trigonal ZrSn$_2$S$_3$Se$_3$ (P3m1) by HSE06+D3(BJ) → unit cell volume (Z = 1) 206.6 Å³, volume per atom 22.95 Å³
FePb3SeTe3 (R3m) by SevenNet-l3i5 (machine-learned potential) (remark: not the ground state) → unit cell volume (hexagonal axes, Z = 3) 732.1 Å³, volume per atom 30.50 Å³
trigonal TaMo$_2$Se$_4$Te$_2$ (P3m1) by rev-vdW-DF2 → unit cell volume (9 atoms) 206.8 Å³, volume per atom 22.97 Å³
LiAlSi2N4 (Pc) by DFT (r2SCAN) → unit cell volume (16 atoms) 155.0 Å³
cubic BaSrAlTaO$_6$ (F$\bar{4}$3m) by HSEsol → unit cell volume (40 atoms) 477.2 Å³
monoclinic Na$_2$Li$_2$HfO$_4$ (C2/m) by DFT (PBEsol) → unit cell volume 213.7 Å³, number of atoms in the cell 18
monoclinic Zn$_2$GaAl$_6$ (C2/m) by DFT (r2SCAN) → unit cell volume 295.0 Å³, number of atoms in the cell 18
orthorhombic BaAlGaPo$_4$ (I222) by vdW-DF-cx → unit cell volume (14 atoms) 507.3 Å³, volume per atom 36.24 Å³
trigonal Cd$_2$ZnS$_3$ (P3m1) by DFT (LDA) → unit cell volume (12 atoms) 263.3 Å³
orthorhombic Y$_2$W$_2$O$_9$ (Pbcn) by DFT (r2SCAN) → unit cell volume (52 atoms) 676.0 Å³, volume per atom 13.00 Å³
orthorhombic Cd$_2$Be$_3$S$_3$Se$_2$ (Imm2) by hybrid DFT (HSE06) → unit cell volume 387.4 Å³, number of atoms in the cell 20, volume per atom 19.37 Å³
trigonal Sc$_3$Sb$_2$Te (P$\bar{3}$m1) by DFT (LDA) → unit cell volume (Z = 1) 142.8 Å³
tetragonal BaPtSnSi$_2$ (I4mm) by r2SCAN+SOC → unit cell volume 222.1 Å³, number of atoms in the cell 10
monoclinic La$_4$Co$_2$In$_5$ (P2/m) by DFT (r2SCAN) → unit cell volume (Z = 1) 294.9 Å³
cementite (iron carbide) (Pnma) by HSEsol → unit cell volume 156.6 Å³, number of atoms in the cell 16
rhombohedral Al$_5$As$_4$Sb (R3m) by PET-MAD-S 1.6 (machine-learned potential) → unit cell volume (hexagonal axes) 725.1 Å³, number of atoms in the cell 30, volume per atom 24.17 Å³
orthorhombic ZrGe$_3$O$_8$ (Cmmm) by MACE-MPA-0 (machine-learned potential) → unit cell volume 254.3 Å³, number of formula units Z 2
tetragonal K$_2$V$_4$F$_{13}$ (I4/mmm) by DFT (r2SCAN) → unit cell volume (Z = 2) 498.9 Å³
triclinic Ag$_5$In$_2$Sn$_2$ (P$\bar{1}$) by DFT (r2SCAN) → unit cell volume (Z = 1) 187.0 Å³
LiHfPtAl (F-43m) by LAK → unit cell volume 252.5 Å³, number of formula units Z 4
tetragonal tantalum borate (I4$_1$/a) by r2SCANh → unit cell volume (24 atoms) 193.4 Å³, volume per atom 8.060 Å³
trigonal FeCoNi (P3m1) by MEAM (force field) → unit cell volume (Z = 1) 33.90 Å³
RbCa2NpBr8 (P2/m) by r2SCAN+U → unit cell volume (12 atoms) 439.6 Å³
K₂HfNbO₆ (Fm-3m, no. 225) by SCAN → unit cell volume (Z = 4) 540.4 Å³